Q: What does r2SCAN meta-GGA give for Bi4Ir6O19 (No. 197)?
A: The phonon entropy Sph(50 K) is 99 J/(mol K), the phonon entropy Sph(100 K) is 229 J/(mol K), the phonon entropy Sph(200 K) is 476 J/(mol K), the phonon entropy Sph(298 K) is 679 J/(mol K), the phonon entropy Sph(600 K) is 1116 J/(mol K) and the phonon entropy Sph(1000 K) is 1467 J/(mol K).